Calculated properties

Compound	Functional	Remark	Energy of formation per atom [eV per atom]
non-crystalline silicon aluminum oxynitride (Al/(Si+Al) = 0.45, N/(N+O) = 0.28)	r²SCAN	a learned potential made the glass	-2.404
non-crystalline silicon yttrium aluminum oxynitride (Y/(Si+Y+Al) = 0.3, Al/(Si+Y+Al) = 0.27, N/(N+O) = 0.4)	r²SCAN	a learned potential made the glass	-2.452
non-crystalline Si₀.₉Y₀.₁O₁.₉₅	r²SCAN	a learned potential made the glass	-2.977
non-crystalline Si₀.₈₁Sc₀.₁₉O₁.₉₁	r²SCAN	a learned potential made the glass	-3.013
non-crystalline silicon titanium oxynitride (Ti/(Si+Ti) = 0.05, N/(N+O) = 0.16)	r²SCAN	a learned potential made the glass	-2.556
amorphous Ge25Sb9Te66	r²SCAN+D3	a learned potential made the glass	0.040
non-crystalline Ge₀.₃₄Te₀.₆₆	r²SCAN+D3	a learned potential made the glass	0.052
non-crystalline silicon aluminum titanium oxynitride (Al/(Si+Al+Ti) = 0.14, Ti/(Si+Al+Ti) = 0.06, N/(N+O) = 0.3)	r²SCAN	a learned potential made the glass	-2.304
non-crystalline Al₀.₆₆Si₀.₂₃Ta₀.₁₁O₁.₇₂	r²SCAN	a learned potential made the glass	-3.040
non-crystalline La₀.₅₁Al₀.₃₆Si₀.₁₃O₁.₅₆	r²SCAN	a learned potential made the glass	-3.419
non-crystalline Si₀.₄₉Ta₀.₃₃Sc₀.₁₈O₂.₀₈	r²SCAN	a learned potential made the glass	-3.036
non-crystalline Ge₀.₁₉S₀.₈₁	r²SCAN+D3	a learned potential made the glass	-0.129